Formula  Symmetry  Method  Remark  Total spin moment [μB/formula unit]
GdIrC2  Pnma  PBE+U  another spin order may be lower  7.0